tungsten molybdenum selenide (W₂MoSe₆) (space group P3m1, #156) by r²SCAN+rVV10 and r²SCAN => strongest IR peak position 287 cm^-1, intensity of the strongest IR band 85.2 km/mol, sum of infrared (IR) band intensities 149 km/mol, highest polar longitudinal optical phonon frequency 355 cm^-1
Ga₂GeSe (space group I4̄2d, #122) by MACE-MPA-0 (machine-learned potential) => arithmetic mean of the Voigt and Reuss shear moduli 17.40 GPa, E_Hill 46.35 GPa, elastic stiffness coefficient c11 61.11 GPa, elastic stiffness coefficient c12 40.75 GPa, elastic stiffness coefficient c13 38.85 GPa, elastic stiffness coefficient c33 55.25 GPa